{"compound": "Hf3ZrMo2N6", "space_group": "No. 146", "method": "r²SCAN", "volume of the conventional unit cell (hexagonal axes) [Å³]": 410.1, "number of formula units Z": 3, "volume per atom [Å³]": 11.39}